AgAuCuNbTe4 (P222, No. 16) by PET-MAD-S 1.6 (machine-learned potential) -> unit cell volume (Z = 1) 240.1 Å³
Hf4Ti2SiGeO16 (P-4m2) by PBEsol -> conventional cell volume (24 atoms) 278.7 Å³, volume per atom 11.61 Å³
W4Se7Te (P3m1) by PET-MAD-S 1.6+D3(BJ) (machine-learned potential) -> unit cell volume 256.0 Å³, number of formula units Z 1, volume per atom 21.34 Å³
Ag5In5O48S12Tl2 (P2/m, No. 10) by HSE06 -> unit cell volume 1066 Å³, number of formula units Z 1
Al4PdPt (P4/mmm, No. 123) by r²SCAN -> unit-cell volume 102.8 Å³, number of atoms in the cell 6
Mg4O8SiZr (C2/m, No. 12) by SevenNet-l3i5 (machine-learned potential) -> unit-cell volume (Z = 2) 311.4 Å³, volume per atom 11.12 Å³
Na2PtS3 (C2/m, No. 12) by HSE06 -> unit cell volume 459.4 Å³, number of formula units Z 4
LiNbO3 (Pnma, No. 62) by PBE -> unit-cell volume 228.0 Å³, number of atoms in the cell 20
double perovskite NiO6ReSr2 by r²SCAN -> unit-cell volume (Z = 2) 242.2 Å³
MnSbV (F-43m, No. 216) by r²SCAN -> unit cell volume 226.2 Å³, number of atoms in the cell 12
Co3Fe3Ga2Ir2 (P4mm, No. 99) by PBE -> conventional cell volume 126.2 Å³, number of atoms in the cell 10
La8SSe11 (Pm, No. 6) by MACE-MPA-0+D3(BJ) (machine-learned potential) -> unit cell volume 541.7 Å³, number of atoms in the cell 20